Simulation summary

With r2SCAN, we obtain for glassy Zr0.63Ti0.24Al0.13 (remark: a learned potential made the glass; not converged) a thermopower at 300 K of 1.7 μV/K.
Calculations on amorphous W52Ta26Si15P7 with r2SCAN (remark: a learned potential made the glass; not converged) yield a thermopower at 300 K of -0.5 μV/K.